First-principles data

* Sn3As4 (P-43m), temperature: 900, bands: hse06, carriers: holes, doping: 19: AMSET without the carriers' screening of phonons (r²SCAN's bands fitted to HSE06's, with spin-orbit coupling) AMSET hole drift mobility at T = 900 K 40 cm² V⁻¹ s⁻¹, AMSET hole mobility along the second-best axis at 900 K 40 cm² V⁻¹ s⁻¹, polar optical phonon (POP) fraction of intrinsic hole scattering at 900 K 61 %, polar optical phonon scattering rate of holes in the pure crystal at 900 K 39.2 per ps, hole drift mobility μ computed using AMSET at a carrier density of 10¹⁹ cm⁻³ and 900 K 34 cm² V⁻¹ s⁻¹, AMSET electrical conductivity at 900 K for a hole concentration of 10¹⁹ cm⁻³ 55 S/cm